DFT results

BaCaS2 [P63/mmc] by r2SCAN+rVV10 → electron density-of-states effective mass 1.4 m₀, effective conduction band density of states (300 K) 4.1e+19 cm^-3, ΔE to next CB 0.64 eV, hole effective mass 0.60 m₀, DOS effective mass m*_DOS (holes) 0.71 m₀, effective density of states for holes at T = 300 K 1.5e+19 cm^-3